DFT results

PET-OMat-S (machine-learned potential) run on ordered Mg0.25Cd0.75Te (Fmm2) finished: unit cell volume = 1147 Å³, number of atoms in the cell = 32, volume per atom = 35.85 Å³
r2SCAN+rVV10 run on NiCu8 (I4/mmm) finished: unit cell volume (18 atoms) = 200.7 Å³, volume per atom = 11.15 Å³
PBE+D3 run on Mg5ZnO6 (P4/mmm) finished: unit cell volume (12 atoms) = 114.7 Å³
TM run on Ba2ScHfO6 (Fm-3m) finished: unit cell volume (40 atoms) = 584.1 Å³, volume per atom = 14.60 Å³
LDA run on MgHg3Zn2S2Se4 (P1) finished: conventional cell volume (Z = 1) = 292.9 Å³
r2SCAN+D3(BJ) run on AsTe2 (C2/m) finished: cell volume = 741.9 Å³, number of formula units Z = 8
r²SCAN run on YNi4Al (Cmmm) finished: volume of the conventional unit cell = 165.8 Å³, number of formula units Z = 2
r²SCAN run on AgGaOS (P2_1/c) finished: unit cell volume (Z = 4) = 293.3 Å³
PBEsol run on Ba2Zn2Al (C2/m) finished: unit cell volume (Z = 2) = 286.0 Å³
r2SCAN+rVV10 run on RbBF4 (rubidium tetrafluoroborate) (I-42m) finished: cell volume V = 203.9 Å³, number of atoms in the cell = 12
PET-OMAD-S (machine-learned potential) run on TaWMoN3 (P3m1) finished: unit cell volume (Z = 1) = 61.32 Å³
PET-OMAD-S (machine-learned potential) run on Sc2Ti2O7 (C2/m) finished: volume of the unit cell (22 atoms) = 285.1 Å³, volume per atom = 12.96 Å³
r2SCAN+U run on La7ScMo6O30 (R-3) finished: cell volume (hexagonal axes) = 1732 Å³, number of atoms in the cell = 132, volume per atom = 13.12 Å³
r²SCAN run on ordered Hf0.5Zr0.5N (P321) finished: unit cell volume = 154.9 Å³, number of atoms in the cell = 12
r2SCAN+D3(BJ) run on In2GaAlN4 (Pm) finished: unit cell volume (8 atoms) = 104.9 Å³
PBEsol run on Ti2VSi2Ge (Cmmm) finished: volume of the unit cell = 168.5 Å³, number of atoms in the cell = 12, volume per atom = 14.05 Å³
HISS run on GdCoPb5 (P4/mmm) finished: volume of the conventional unit cell (Z = 1) = 191.4 Å³
r²SCAN run on CsPaMoO6 (Imma) finished: cell volume V (Z = 4) = 638.6 Å³
PET-MAD-S 1.6 (machine-learned potential) run on HgZn4Te5 (R3m) finished: volume of the unit cell (hexagonal axes) = 895.0 Å³, number of formula units Z = 3
PBEsol run on Ir3Pt4Cu (P4/mmm) finished: cell volume (8 atoms) = 113.9 Å³, volume per atom = 14.23 Å³
r²SCAN run on BaBe2(BO3)2 (C2/c) finished: unit cell volume (44 atoms) = 483.1 Å³
r²SCAN run on CaO2 (I41/amd) finished: cell volume V (Z = 4) = 201.4 Å³
r²SCAN run on Ru4ZnSi3 (Im-3m) finished: volume of the conventional unit cell (16 atoms) = 200.2 Å³
revTPSS run on TiSiGe (C2/m) (remark: doubtful: the result may have an error that comes from the set-up or the analysis) finished: cell volume = 347.6 Å³, number of formula units Z = 8